Simulation summary

PET-OMat-S (machine-learned potential) predicts that Rb2PdCl3I (Amm2) has a unit cell volume (14 atoms) of 518.7 Å³. HSE06 gives ZnInGaSe3Te (P1) a unit cell volume of 195.4 Å³ and a number of formula units Z of 1. r2SCAN predicts that Am4Zr3O12 (P-1) has a unit cell volume of 268.9 Å³ and a number of formula units Z of 1. r2SCAN+SOC gives Zr2PdNi3Al2 (P3m1) a conventional cell volume (8 atoms) of 121.2 Å³. r2SCAN predicts that FePdPt3 (P-1) has a conventional cell volume of 147.7 Å³ and a number of formula units Z of 2. PBEsol gives Ba3GaO (Pm-3m) a volume of the unit cell of 152.9 Å³ and a number of atoms in the cell of 5. PBE gives hexagonal BaCoO3 a volume of the unit cell (10 atoms) of 134.1 Å³. PBEsol gives WHfSiGe3 (C2) a cell volume (Z = 2) of 188.5 Å³. PBEsol predicts that Pd2NiSn4 (R-3m) has a cell volume (hexagonal axes, 21 atoms) of 417.7 Å³. r2SCAN predicts that YBi (Pm-3m) has a unit-cell volume of 58.60 Å³ and a number of formula units Z of 1. r2SCAN gives HfTi2V6Mn3 (Immm) a cell volume of 326.5 Å³ and a number of atoms in the cell of 24. OFR2 predicts that ZrVSi (P4/nmm) has a volume of the conventional unit cell (Z = 2) of 96.49 Å³ and a volume per atom of 16.08 Å³. PET-OMat-S (machine-learned potential) gives Fe7Pt (Cmmm) a unit cell volume (16 atoms) of 197.6 Å³ and a volume per atom of 12.35 Å³. r2SCAN gives Cu2SnS2Se (Cmc21) a conventional cell volume of 505.0 Å³ and a number of atoms in the cell of 24. r2SCAN predicts that ordered Mg0.25Zn0.75O (Pm) has a unit cell volume (16 atoms) of 189.7 Å³. r2SCAN predicts that Ba6N3Te (P63/m) has a cell volume V (Z = 2) of 697.6 Å³. SevenNet-0 (machine-learned potential) gives Hf4CN (I41md) a unit cell volume (Z = 4) of 385.2 Å³. PBE predicts that YNi4Si2 (P42/mnm) has a conventional cell volume (14 atoms) of 188.3 Å³. r2SCAN predicts that MgNiFeRuO6 (R3) has a unit-cell volume (hexagonal axes) of 302.7 Å³ and a number of atoms in the cell of 30. LDA predicts that SnBi2Te4 (R-3m) has a conventional cell volume (hexagonal axes) of 683.0 Å³ and a number of formula units Z of 3. PBE+D3(BJ) predicts that ZrTiS4 (P-3m1) has a volume of the conventional unit cell of 119.7 Å³, a number of formula units Z of 1 and a volume per atom of 19.95 Å³. PBE gives SrZrGaSb (Amm2) a volume of the unit cell (8 atoms) of 221.0 Å³. r2SCAN+rVV10 predicts that Al2B4N5P (P3m1) has a cell volume of 111.6 Å³, a number of formula units Z of 1 and a volume per atom of 9.304 Å³. r2SCAN+D3(BJ) predicts that ordered Sr0.2Ca0.8S (C2/m) has a unit cell volume of 471.2 Å³ and a number of atoms in the cell of 20. PBEsol gives ordered ScSb0.25P0.75 (Pm-3m) a volume of the conventional unit cell (8 atoms) of 157.9 Å³. r2SCAN+rVV10 predicts that KTa3Te3 (P63/m) has a conventional cell volume (Z = 2) of 389.9 Å³ and a volume per atom of 27.85 Å³. PET-OMAD-S (machine-learned potential) predicts that HfTiAs (P-62m) has a cell volume V (9 atoms) of 152.3 Å³. LDA predicts that hcp Ta (P63/mmc) has a volume of the unit cell (2 atoms) of 35.52 Å³. r2SCAN predicts that VNi20Al2B6 (F-43m) has a volume of the unit cell (116 atoms) of 1116 Å³. PBE predicts that HfS2 (P42/nmc) has a cell volume (Z = 2) of 122.7 Å³ and a volume per atom of 20.45 Å³. PBEsol predicts that CrTaS4 (Cmmm) has a cell volume of 221.0 Å³, a number of atoms in the cell of 12 and a volume per atom of 18.41 Å³. r2SCAN predicts that AuInS (P21/c) has a volume of the unit cell (12 atoms) of 277.9 Å³.